Calculated properties

TlLa₂ScO₆ (P2₁/c) / r²SCAN / ΔE_hull: 26 meV/atom / atomisation energy per atom: 6.13 eV/atom / density: 7.27 g/cm³ / energy of formation including the spin-orbit interaction: -3.016 eV/atom